Calculated properties

- Ag(100) deposited on KAuO2(010): r²SCAN+rVV10 shortest interatomic distance across the interface 3.21 Å, interface dipole 1.68 eV
- MnPt(001) deposited on Si(100): r²SCAN+rVV10 shortest interatomic distance across the interface 2.42 Å, interface dipole 0.04 eV
- Pnma PdSi(111) on R-3m YOF(0001): r²SCAN+rVV10 shortest interatomic distance across the interface 1.80 Å, interface dipole 0.766 eV
- Cmcm Fe3Al2Si4(001) on Fm-3m ZrO2(111): r²SCAN+rVV10 shortest interatomic distance across the interface 1.84 Å, interface dipole -0.13 eV
- Ag3Sn(100) deposited on Cu2O(111): r²SCAN+rVV10 shortest interatomic distance across the interface 2.26 Å, interface dipole -0.0111 eV
- SiO2(100) [P41212] deposited on rhombohedral BaTiO3(11-20): r²SCAN+rVV10 shortest interatomic distance across the interface 1.60 Å
- Au(100) deposited on SiSe2(110): r²SCAN+rVV10 shortest interatomic distance across the interface 2.72 Å, interface dipole 1.13 eV
- BaAg5(0001) deposited on MoSe2(0001): r²SCAN+rVV10 shortest interatomic distance across the interface 2.77 Å, interface dipole -0.161 eV
- Ta2AlC(0001) deposited on c-BN(110): r²SCAN+rVV10 shortest interatomic distance across the interface 2.10 Å, interface dipole -0.15 eV
- CuSe2(010) deposited on IrF3(10-14): r²SCAN+rVV10 shortest interatomic distance across the interface 2.22 Å, interface dipole -2.11 eV
- PtSe2(0001) deposited on Ge2Sb2Te5(0001): r²SCAN+rVV10 shortest interatomic distance across the interface 3.52 Å, interface dipole 0.318 eV
- TaB2(0001) deposited on AlGaAs2(112) [zincblende (110)]: r²SCAN+rVV10 shortest interatomic distance across the interface 2.53 Å, interface dipole 0.69 eV
- YCu5(11-21) deposited on TiO2(100) [P42/mnm]: r²SCAN+rVV10 shortest interatomic distance across the interface 1.96 Å, interface dipole -1.53 eV
- Fm-3m YSe(100) on R3m BaTiO3(11-20): r²SCAN+rVV10 shortest interatomic distance across the interface 2.10 Å, interface dipole -1.00 eV
- PdSi(011) deposited on SnNb2O6(100): r²SCAN+rVV10 shortest interatomic distance across the interface 1.67 Å, interface dipole 1.12 eV
- TiTc(111) deposited on TiS2(0001), fit 2: r²SCAN+rVV10 shortest interatomic distance across the interface 2.27 Å, interface dipole -1.58 eV
- Dy(0001) deposited on WS2(0001): r²SCAN+rVV10 shortest interatomic distance across the interface 2.72 Å, interface dipole -1.18 eV
- C2/m Pt3Si(10-1) on Pbca ZnAs(010): r²SCAN+rVV10 shortest interatomic distance across the interface 2.32 Å, interface dipole 0.33 eV
- PrMg(110) deposited on AgAlTe2(101): r²SCAN+rVV10 shortest interatomic distance across the interface 2.62 Å, interface dipole -0.642 eV
- Pnma TiSi(210) on Pca21 HfO2(100): r²SCAN+rVV10 shortest interatomic distance across the interface 1.95 Å, interface dipole -0.22 eV
- Co2Si(100) deposited on SiO2(001) [P41212]: r²SCAN+rVV10 shortest interatomic distance across the interface 1.72 Å, interface dipole -3.46 eV
- Sc2O2S(0001) deposited on cubic C(100): r²SCAN+rVV10 shortest interatomic distance across the interface 1.43 Å
- FeCo(110) deposited on ZnAl2O4(110): r²SCAN+rVV10 shortest interatomic distance across the interface 1.84 Å, interface dipole 0.0515 eV
- LiPb(10-11) deposited on LiF(100): r²SCAN+rVV10 shortest interatomic distance across the interface 3.28 Å, interface dipole 0.371 eV
- tetragonal PbTiO3(210) deposited on Li3NbO4(100): r²SCAN+rVV10 shortest interatomic distance across the interface 1.91 Å
- Nb3Si2(100) deposited on PdS2(001): r²SCAN+rVV10 shortest interatomic distance across the interface 2.10 Å, interface dipole -1.51 eV
- TiTe2(0001) deposited on CaCO3(0001): r²SCAN+rVV10 shortest interatomic distance across the interface 2.98 Å, interface dipole 0.14 eV
- Mo3Ga(110) deposited on trigonal GeO2(10-11): r²SCAN+rVV10 shortest interatomic distance across the interface 2.01 Å, interface dipole -0.633 eV
- FePt(001) deposited on GaAs(110): r²SCAN+rVV10 shortest interatomic distance across the interface 2.40 Å, interface dipole -0.0125 eV
- YCu5(0001) deposited on PbS(111): r²SCAN+rVV10 shortest interatomic distance across the interface 2.22 Å
- Pd(100) deposited on CdZnTe2(001) [zincblende (100)]: r²SCAN+rVV10 shortest interatomic distance across the interface 2.48 Å, interface dipole 0.791 eV
- NiS(10-11) deposited on PdF4(100): r²SCAN+rVV10 shortest interatomic distance across the interface 1.86 Å